First-principles data

When interstitial P (P(i)) in Sr3In2P4 [Pnnm, no. 58] is calculated with r2SCAN+rVV10 with HSE06 band edges, the FWHM at 300 K of the luminescence from electron capture by a centre of charge +1 is 0.36 eV. When antisite In on the S sublattice (InS) in Sc3InS6 [R3, no. 146] (9b site (0.01, 0.31, 0.1)) is calculated with r2SCAN with HSE06 band edges (remark: further charges may be stable), the emission linewidth at 300 K for hole capture by the +2 charge state is 0.38 eV. When the H interstitial (H(i)) in double perovskite Sr2CaWO6 [P21/c, no. 14] is calculated with r2SCAN with HSE06 band edges (remark: further charges may be stable), the emission linewidth at 300 K for hole capture by the 0 charge state is 0.69 eV. When a missing S atom (VS) in InAsS4 [I-4, no. 82] is calculated with r2SCAN+rVV10 with HSE06 band edges, the emission linewidth at 300 K for hole capture by the -1 charge state is 0.42 eV.